Calculated properties

MnFe2Ir (P4/mmm) by r²SCAN -> single-crystal elastic constant C11 277 GPa, single-crystal elastic constant C12 183 GPa, single-crystal elastic constant C13 118 GPa, single-crystal elastic constant C33 269 GPa, single-crystal elastic constant C44 141 GPa, single-crystal elastic constant C66 182 GPa
Ag5Cu (C2/m, no. 12) by r²SCAN -> density of states at the Fermi energy 0.26 per eV per atom